First-principles data

r²SCAN run on Fe3GaAs (P-6m2) finished: volume of the unit cell = 69.90 Å³, number of formula units Z = 1